DFT results

When InGa3P4 (space group P3m1) is calculated with r²SCAN, the volume of the unit cell is 172.7 Å³ and the number of atoms in the cell is 8.
We ran vdW-DF-C09 on Cs2HgS (space group Fm-3m) and found that its unit-cell volume is 544.8 Å³ and its number of atoms in the cell is 16.
We ran GGA-PBEsol on LiBiO3 (space group R32) and found that its volume of the conventional unit cell (hexagonal axes) is 712.5 Å³ and its number of formula units Z is 12.
We ran MEAM (force field) on Co3Ni5 (space group #65) and found that its cell volume is 176.0 Å³ and its number of atoms in the cell is 16.
We ran r²SCAN on Rh2Zr (space group #194) and found that its unit cell volume (Z = 2) is 96.25 Å³.
We ran PET-OMat-S (machine-learned potential) on Ru4Zr3Ge (space group Im-3m) and found that its unit cell volume (Z = 2) is 263.7 Å³.
When AgF6PbTl (space group #102) is calculated with r²SCAN, the cell volume is 321.1 Å³ and the number of formula units Z is 2.
When SrLuMoH7 (space group P3m1) is calculated with r²SCAN, the cell volume (Z = 1) is 106.0 Å³.
We ran r2SCAN+SOC on Au4PdY (space group #160) and found that its cell volume V (hexagonal axes, Z = 3) is 338.6 Å³.
When AsSbSr2Zn (space group #36) is calculated with WC, the unit cell volume (20 atoms) is 583.5 Å³.
When AgRhY2 (space group #123) is calculated with r2SCAN+rVV10, the unit cell volume (4 atoms) is 86.32 Å³ and the volume per atom is 21.58 Å³.
When S2SeTe3Zn6 (space group #157) is calculated with PBE+rVV10L, the cell volume (12 atoms) is 298.4 Å³ and the volume per atom is 24.87 Å³.
When aluminium monoxide (space group #71) is calculated with r²SCAN, the cell volume V is 100.0 Å³, the number of formula units Z is 4 and the volume per atom is 12.50 Å³.
We ran r2SCAN+rVV10 on C13H11FeN2O9 (space group P-1) and found that its unit cell volume (72 atoms) is 703.4 Å³.
We ran r2SCAN+rVV10 on iridium(III) bromide (space group #12) and found that its unit cell volume (Z = 4) is 418.7 Å³ and its volume per atom is 26.17 Å³.
We ran r²SCAN on Au6InSn (space group #187) and found that its cell volume is 151.4 Å³ and its number of atoms in the cell is 8.
When B2InN2P (space group #156) is calculated with r²SCAN, the cell volume V is 66.71 Å³ and the number of atoms in the cell is 6.
When N2NbTa (space group #44) is calculated with GGA-PBE, the volume of the conventional unit cell is 87.49 Å³, the number of formula units Z is 2 and the volume per atom is 10.94 Å³.
When AlBNP (space group #8) is calculated with r2SCAN+rVV10, the unit cell volume is 202.8 Å³ and the number of atoms in the cell is 16.
When AgCs3Pb9 (space group #189) is calculated with r²SCAN, the volume of the unit cell (13 atoms) is 575.5 Å³.
We ran PET-OMat-S (machine-learned potential) on Rb2P3 (space group Fmmm) and found that its cell volume V is 1340 Å³ and its number of atoms in the cell is 40.
We ran r²SCAN on Cu2Ni2Ti (space group #139) and found that its unit cell volume is 120.5 Å³ and its number of atoms in the cell is 10.
When O4SbV (space group #88) is calculated with r2SCAN+rVV10, the cell volume is 284.9 Å³, the number of formula units Z is 4 and the volume per atom is 11.87 Å³.
We ran r²SCAN on GaB5Sb2As4 (space group Cm) and found that its cell volume is 396.7 Å³ and its number of atoms in the cell is 24.